Calculated properties

| formula | symmetry | case | theory | remark | result |
|---|---|---|---|---|---|
| Ba<sub>2</sub>FeScAsO<sub>3</sub> | P4/nmm | - | r2SCAN | - | arsenic electric field gradient (V<sub>zz</sub>) 1.46 ×10²¹ V/m²; EFG asymmetry (As) 0.05; magnitude of the As quadrupole coupling constant 11.0 MHz; highest pure quadrupole resonance frequency of arsenic 5.48 MHz |
| P63/mmc Zr(0001) on F-43m BeTe(110) | - | - | r2SCAN+rVV10 | - | closest atomic contact across the interface 2.55 Å; interface dipole 0.398 eV |
| Sr2Sc2(B2O5)(BO3)2 | P-1 | Sr vacancy | r2SCAN with HSE06 band edges | further charges may be stable | (−2/−1) charge transition level above the VBM 1.95 eV; (−2/−1) charge transition level below the CBM 4.52 eV |
| ZnBe2Te3 | Cc | - | r2SCAN+rVV10 | - | incompressibility 58 GPa |
| La<sub>3</sub>YAs<sub>4</sub> | Cmmm | - | r2SCAN+rVV10 | - | elastic tensor component C<sub>44</sub> 34.8 GPa; elastic tensor component C<sub>55</sub> 73.4 GPa; elastic tensor component C<sub>66</sub> 35.0 GPa |
| Zr<sub>3</sub>Pt<sub>5</sub> | P4/mmm | - | r2SCAN | - | mean atoms-in-molecules (AIM) basin volume for Zr 12.4 Å3; mean atoms-in-molecules (AIM) basin volume for Pt 21.0 Å3 |
| ZrRhNiCu | Pmmm | +4.5% uniaxial deformation along [001], cell otherwise fixed | PBEsol | - | lowest optical-branch frequency at the BZ center (negative for an imaginary mode) 137.5 cm^-1 |
| ScBi<sub>3</sub>Se<sub>2</sub>Te<sub>4</sub> | Pm | - | rVV10 | - | directional harmonic mean hole mass ⟨1/m<sub>h</sub>*⟩⁻¹ 0.835 m_0; arithmetic mean of the Voigt and Reuss shear moduli 18.51 GPa; Hill Young's modulus E<sub>H</sub> 46.67 GPa; Γ-point frequency of the computational cell's topmost phonon branch 200.4 cm^-1; Poisson's ratio (Voigt–Reuss–Hill average) 0.261 |